{"formula": "Sc2AsS", "sg": "R-3m", "xc": "r2SCAN+rVV10", "cell volume V (hexagonal axes, Z = 3) [Å³]": 227.3, "volume per atom [Å³]": 18.94}
{"formula": "Ti3In", "sg": "P4/mmm", "xc": "r2SCAN+SOC", "cell volume V [Å³]": 72.50, "number of atoms in the cell": 4, "volume per atom [Å³]": 18.13}